Computed values

| compound | symmetry | system | method | result |
|---|---|---|---|---|
| bismutocolumbite (BiNbO₄) | - | (010) facet | r2SCAN | surface ionization energy 5.6 eV |
| sodium thallium bromide (Na₂Tl₃Br₅) | - | (100)-cut slab, about 13 Å thick (on the ordered crystal's own axes), with Cs for the outermost Tl | HSE12+SOC | ionization potential 5.3 eV |
| Sr₄Ga(CN₂)N₃ (001) surface | P2₁/c | top layer a half layer of Sr, then a half layer of Sr, N, 2 N, Sr, SrGaCN, N, N, SrGaCN, Sr, 2 N, N and 2 Sr, from the bulk band edges | r2SCAN | surface ionization energy 2.2 eV |
| ScAsS (102) surface | Pnma | top layer As, then S, from the bulk band edges | HSE06 | surface ionization energy 6.0 eV |
| strontium vanadium nitride (SrVN₂) | P2₁/c | (110) facet, top layer a half layer of V₂N₄, then SrV, from the bulk band edges | HSE06 | surface ionization energy 3.5 eV |
| HgGeSe (010) surface | Pmn2₁ | top layer Hg, then Hg, from the bulk band edges | r2SCAN+rVV10 | surface ionization energy 4.9 eV |
| Cu₂CdSiTe₂Se₂ (113) surface | Fmm2 | top layer Cu, then Se, from the bulk band edges | r2SCAN+rVV10 | surface ionization energy 5.0 eV |
| Si₂SeS₃ (401̄) surface | Cm | top layer S, then S, from the bulk band edges | HSE06 | surface ionization energy 6.8 eV |